First-principles data

Crystal	Space group	Case	Theory	Remark	Result
Ca₅Sr₃N₄F₄	Cm	-	r²SCAN+D3(BJ)-ATM	doubtful: it includes the strain energy of another functional's geometry	heat of formation -2.2 eV/atom
Al₅Pt₄Rh	P4/m	(101) slab, t_film = 8.5 Å	r²SCAN	-	surface energy per unit area 1.6 J m⁻²
ordered Mg₀.₅Cd₀.₅Ag₃	Pmm2	(001) slab	r²SCAN	-	surface energy per unit area 0.9 J m⁻²
CrGaTe₃	Pnma	-	r²SCAN+rVV10	-	modulus of rigidity 16.5 GPa; modulus of elasticity in tension 41.5 GPa; Poisson's ratio 0.26; theoretical density 5.67 g cm⁻³; bulk modulus under hydrostatic loading 27.5 GPa; Ranganathan–Ostoja-Starzewski anisotropy index 1.0